formula & symmetry & method & result \\
\hline
tetragonal PaCeS$_{4}$ & I4$_{1}$/amd & r2SCAN & volume of the unit cell (Z = 4) 568.3 Å³; volume per atom 23.68 Å³ \\
strontianite (strontium carbonate) & - & PBEsol & volume of the unit cell 255.0 Å³; number of formula units Z 4 \\
tetragonal Zn$_{7}$AgY$_{2}$ & P$\bar{4}$m2 & r2SCAN & volume of the unit cell 180.9 Å³; number of atoms in the cell 10 \\
ZnBe2Te3 & Cc & r²SCAN+rVV10 & volume of the unit cell (Z = 4) 580.1 Å³ \\